First-principles data

Calculations on C15 LaNi2 [Fd-3m, cubic] with PBEsol yield a cell volume V of 378.6 Å³ and a number of atoms in the cell of 24. Calculations on LuZrPd2Sb2 [P-3m1, trigonal] with r2SCAN yield a cell volume V (Z = 1) of 124.4 Å³ and a volume per atom of 20.74 Å³. With rigid-ion Morse (force field), we obtain for BaMn3O4 [Cmmm, orthorhombic] (remark: doubtful: it relaxed to a cell whose proportions differ from the given one's by over 8%) a unit-cell volume of 261.8 Å³ and a number of atoms in the cell of 16. Calculations on rock-salt AgF with PBE yield a volume of the unit cell of 125.8 Å³, a number of atoms in the cell of 8 and a volume per atom of 15.73 Å³. With CHGNet 0.3.0 (machine-learned potential), we obtain for MgAg2In [Fm-3m] a unit cell volume of 310.1 Å³ and a number of atoms in the cell of 16. With r2SCAN, we obtain for ZrNb3Mo2C3 [P3m1] a volume of the unit cell (Z = 1) of 125.4 Å³. With vdW-DF-C09, we obtain for ZrSnTe4 [P-3m1, trigonal] a conventional cell volume (6 atoms) of 184.0 Å³ and a volume per atom of 30.67 Å³. Calculations on Ag2AlBSe4 [I-4, tetragonal] with r2SCAN+rVV10 yield a conventional cell volume of 344.8 Å³, a number of atoms in the cell of 16 and a volume per atom of 21.55 Å³. With PET-MAD-S 1.6 (machine-learned potential), we obtain for InGa2Al2P5 [R3m, rhombohedral] a unit cell volume (hexagonal axes) of 642.4 Å³ and a number of atoms in the cell of 30. With r2SCAN, we obtain for antifluorite Mg2Ge a cell volume of 258.1 Å³, a number of formula units Z of 4 and a volume per atom of 21.51 Å³. Calculations on ZrWC [P42/mcm, tetragonal] with PBEsol yield a unit cell volume (12 atoms) of 156.7 Å³. Calculations on Cs2Ga7Te [R-3m, rhombohedral] with r2SCAN+rVV10 yield a volume of the conventional unit cell (hexagonal axes, Z = 6) of 1772 Å³. With r2SCAN, we obtain for BiSbS [C2/m, monoclinic] a unit-cell volume of 3162 Å³, a number of formula units Z of 36 and a volume per atom of 29.28 Å³. Calculations on AlGa3N3P [Cm, monoclinic] with PBEsol yield a unit cell volume of 210.5 Å³ and a number of atoms in the cell of 16. With HSE03, we obtain for Si3CSn2 [Imm2, orthorhombic] a conventional cell volume (Z = 2) of 246.7 Å³ and a volume per atom of 20.55 Å³. Calculations on Cs3K3H4F2 [C2, monoclinic] with HSE06 yield a cell volume of 633.2 Å³, a number of formula units Z of 2 and a volume per atom of 26.38 Å³. Calculations on HfPtPd2Ge2 [P2/m, monoclinic] with PBE yield a unit cell volume of 199.6 Å³ and a number of formula units Z of 2. With PET-OMat-S (machine-learned potential), we obtain for In6Ga6P9Sb2As [Pm, monoclinic] a volume of the conventional unit cell of 605.6 Å³ and a number of atoms in the cell of 24. Calculations on Ag2InSbSe4 [Fmmm, orthorhombic] with PBEsol yield a conventional cell volume of 713.3 Å³ and a number of atoms in the cell of 32. Calculations on La2AlGa [Amm2, orthorhombic] with MACE-MPA-0 (machine-learned potential) yield a conventional cell volume of 229.1 Å³ and a number of formula units Z of 2. Calculations on Sc2ZnC [P63/mmc, hexagonal] with PBEsol yield a conventional cell volume of 134.2 Å³ and a number of formula units Z of 2. Calculations on wurtzite InSb with MACE-MPA-0 (machine-learned potential) yield a cell volume of 144.4 Å³, a number of formula units Z of 2 and a volume per atom of 36.09 Å³. Calculations on Sr4Ta3VO12 [I41/a] with r2SCAN yield a cell volume (Z = 4) of 1027 Å³ and a volume per atom of 12.84 Å³. Calculations on Ca2SiTe4 [I-42m, tetragonal] with r2SCAN yield a volume of the unit cell (14 atoms) of 589.9 Å³. With RPBE, we obtain for cubic double perovskite Ba2FeMoO6 a unit cell volume of 553.9 Å³ and a number of formula units Z of 4. Calculations on Ti2Ta2Re2AgIn [Pmma, orthorhombic] with r2SCAN yield a cell volume V (Z = 2) of 275.0 Å³. With SevenNet-l3i5 (machine-learned potential), we obtain for Sc3RuIr2Ga3 [P-62m, hexagonal] a unit-cell volume of 149.5 Å³ and a number of atoms in the cell of 9. Calculations on CoAsS [P21/c, monoclinic] with PBE yield a volume of the unit cell of 178.9 Å³ and a number of formula units Z of 4. With PBEsol, we obtain for Ta2VNbC2 [P3m1, trigonal] a unit cell volume of 77.74 Å³ and a number of formula units Z of 1. With HSEsol, we obtain for La2MgTiO6 [P21/c, monoclinic] a volume of the unit cell (Z = 2) of 237.0 Å³ and a volume per atom of 11.85 Å³. With r2SCAN, we obtain for NaPt2Se3 [P-3m1, trigonal] a unit cell volume (Z = 2) of 275.9 Å³ and a volume per atom of 22.99 Å³. Calculations on Pb3SeTe2 [P-3m1] with r2SCAN yield a conventional cell volume (Z = 1) of 198.0 Å³.